HoS (100) on top of Se (10-10)
functional: r2SCAN+rVV10 with HSE06 band edges
remark: this method failed a lab check: a barrier's change between two metals on one substrate; 4f levels left out
electron barrier: 0.85 eV
hole barrier: 0.72 eV

ZrSe3 monolayer in contact with Pt (100)
functional: r2SCAN+rVV10 with HSE06 band edges
remark: the sheet didn't stay whole; this method failed a lab check: a barrier's change between two contacts, against spectra
electron barrier: 0.247 eV
hole barrier: 0.977 eV

TiSb2 (110) on top of BaS3 (001)
functional: r2SCAN+rVV10 with HSE06 band edges
remark: this method failed a lab check: a barrier's change between two metals on one substrate
electron barrier: 1.01 eV
hole barrier: 1.45 eV

Fm-3m DyH2(111) on C2/c SrSiO3(10-1)
functional: r2SCAN+rVV10 with HSE06 band edges
remark: this method failed a lab check: a barrier's change between two metals on one substrate; 4f levels left out
electron barrier: 0.93 eV
hole barrier: 5.52 eV